CoCr$_{3}$Te$_{8}$ (space group C2/m, No. 12) | rVV10 (remark: other calculations of this phase find no net moment) | magnetic moment 7.64 μB per formula unit
Fe$_{3}$NPt (space group Pm$\bar{3}$m, No. 221) | DFT (r2SCAN) | magnetic moment 8.73 μB per formula unit
La$_{2}$N$_{4}$OSi$_{2}$ (space group P2$_{1}$, No. 4) | DFT (PBEsol) | magnetic moment 0.00 μB per formula unit
Na$_{2}$O$_{3}$Pd$_{2}$ (space group P$\bar{1}$, No. 2) | DFT (r2SCAN) | magnetic moment 0.00 μB per formula unit
SrNb3O6 (space group P-62m) | DFT (r2SCAN) | magnetic moment 0.00 μB per formula unit
Nb$_{3}$S$_{6}$Zn (space group P6$_{3}$22, No. 182) | DFT (r2SCAN) | magnetic moment 0.00 μB per formula unit
Fe$_{2}$PdPtTe$_{8}$ (space group C2/m, No. 12) | DFT (r2SCAN) (remark: doubtful: the run may have ended in a false, metastable or unconverged electronic or spin state; another spin order may be lower) | magnetic moment 2.65 μB per formula unit
CrPtS$_{2}$ (space group R$\bar{3}$m, No. 166) | hybrid DFT (HSE06) (remark: doubtful: it relaxed to a cell whose proportions differ from the given one's by over 8%; another spin order may be lower) | magnetic moment 2.89 μB per formula unit
Cu$_{7}$Ti (space group Fm$\bar{3}$m, No. 225) | r2SCAN-L | magnetic moment 0.76 μB per formula unit
HfO$_{6}$RuSr$_{2}$ (space group I4/m, No. 87) | rSCAN | magnetic moment 2.0 μB per formula unit
I$_{4}$LiMn (space group P2/m, No. 10) | hybrid DFT (HSE06) | magnetic moment 4.00 μB per formula unit
ErS2 (space group I4/mcm) | DFT (r2SCAN) (remark: 4f moments left out; the magnetic order is undecided) | magnetic moment 0.23 μB per formula unit
FeGeYb (space group C2/m, No. 12) | DFT (r2SCAN) (remark: other calculations of this phase find no net moment) | magnetic moment 2.62 μB per formula unit
Hg$_{5}$Pd$_{3}$Te (space group Pnma, No. 62) | r2SCAN+rVV10 | magnetic moment 0.00 μB per formula unit
CoNi$_{7}$ (space group I4/mmm, No. 139) | DFT (PBEsol) (remark: another spin order may be lower) | magnetic moment 6.09 μB per formula unit
FeGeRhRu (space group F$\bar{4}$3m, No. 216) | WC | magnetic moment 4.29 μB per formula unit
In$_{2}$PtSr (space group Cmcm, No. 63) | DFT (r2SCAN) | magnetic moment 0.00 μB per formula unit
As$_{4}$GeTe$_{7}$ (space group P$\bar{3}$m1, No. 164) | vdW-DF3-opt2 | magnetic moment 0.00 μB per formula unit
hexagonal BOs | DFT (PBEsol) | magnetic moment 0.00 μB per formula unit
K$_{5}$N$_{16}$Nb$_{8}$Rb$_{3}$ (space group P$\bar{1}$, No. 2) | DFT (r2SCAN) | magnetic moment 0.00 μB per formula unit
Hf$_{2}$N$_{5}$Ru$_{3}$ (space group I4/mmm, No. 139) | DFT (PBEsol) (remark: another spin order may be lower) | magnetic moment 1.62 μB per formula unit
CaN$_{4}$U$_{2}$ (space group P4/mmm, No. 123) | DFT (r2SCAN) | magnetic moment 0.00 μB per formula unit
CuHf$_{3}$N (space group Cmcm, No. 63) | DFT (r2SCAN) | magnetic moment 0.00 μB per formula unit
L11 CoPt | DFT (PBEsol) | magnetic moment 2.11 μB per formula unit